Cs₂TeBr₆ (100) [Fm3̄m] deposited on BaO₂ (001) [I4/mmm] by r2SCAN+rVV10 → interface separation energy 0.192 J m-2, minimum atom–atom distance between film and substrate 3.15 Å, interfacial dipole shift 0.0130 eV
Hf(P₂S₆)₂ (I4₁/a) by DFT-r2SCAN → maximum phonon frequency 630 1/cm, mean phonon frequency 275 1/cm, θ_D (from mean phonon frequency) 527 K, widest gap in the phonon density of states 103 1/cm, zero-point vibrational energy 51.1 meV per atom, specific isochoric heat capacity c_v at T = 298 K 0.516 J g⁻¹ K⁻¹
CaAu4In5 (C2/m) by DFT-r2SCAN → DOS(E_F) (with SOC) 0.36 per eV per atom
BaAu₂Bi₂ (P2₁/m) by r2SCAN+rVV10 → plasma frequency 3.64 eV, r.m.s. Fermi speed 6.65 ×10⁵ m/s, λ × ρ_0 27.2 ×10⁻¹⁶ Ω m², minimum unscreened plasma frequency 1.64 eV, highest plasma frequency ω_p in any direction 4.34 eV, resistivity–mean free path product along the best axis 19.3 ×10⁻¹⁶ Ω m²
LaV₂O₆(IO₃) (Pbcm), vanadium interstitial by DD-RSH-CAM (remark: further charges may be stable) → (+5/+4) thermodynamic transition level above the valence band edge 0.79 eV, (+5/+4) thermodynamic transition level below the conduction band edge 4.52 eV, (+4/+3) thermodynamic transition level above the valence band edge 1.74 eV, (+4/+3) thermodynamic transition level below the conduction band edge 3.57 eV, (+3/+1) thermodynamic transition level above the valence band edge 3.01 eV, (+3/+1) thermodynamic transition level below the conduction band edge 2.30 eV
delafossite AgInO2 (R-3m) by DFT-r2SCAN → ratio of bulk modulus to shear modulus 4.01, longitudinal speed of sound 4.86 km s⁻¹, transverse sound velocity 2.10 km s⁻¹, average speed of sound 2.37 km s⁻¹, θ_D 288 K, κ_ph,min 0.84 W/(m·K)
Na₅Ni₂(CO₃)₂(PO₄)₂ (Pm) by r2SCAN+U → nearest-neighbour C–O distance 1.24 Å, nearest-neighbour P–O distance 1.52 Å, nearest-neighbour Ni–O distance 1.93 Å, nearest-neighbour Na–O distance 2.28 Å
Co₂RhGa₄ (I4/mmm) by r2SCAN with spin–orbit coupling → orbital moment of Co for a-axis magnetisation 0.049 μ_B
MgIn₆WO₁₂ (P1̄) by r2SCAN+U shifted to the HSE06 gap → computed optical absorption onset relative to E_g 1.61 eV, energy at which direct absorption first reaches 10 per micrometre 3.46 eV, direct optical absorption coefficient α at λ = 589 nm 1.2 per μm, ideal solar cell efficiency for a 0.5 μm thick absorber with direct absorption only 4.0 %
Zr₂Te₂Se (P3̄m1) by DFT-HSE06 → computed band gap including spin-orbit coupling 0.00 eV
scheelite-type SrCrO₄, holes by r2SCAN with spin–orbit coupling → Seebeck coefficient at 900 K and a carrier concentration of 1e+18 cm⁻³ 864 μV K⁻¹, Seebeck coefficient at 900 K and a carrier concentration of 1e+19 cm⁻³ 666 μV K⁻¹, Seebeck coefficient at 900 K and a carrier concentration of 1e+20 cm⁻³ 468 μV K⁻¹, Seebeck coefficient at 900 K and a carrier concentration of 1e+21 cm⁻³ 271 μV K⁻¹
BeCu2SiS4 (I-42m), +1% biaxial strain in the (100) plane by DFT-r2SCAN → lowest Γ-point phonon frequency excluding acoustic modes (imaginary reported as negative) 108.1 1/cm, mean electronic dielectric constant ε_∞ 6.575, n_∞ (orientational average) 2.564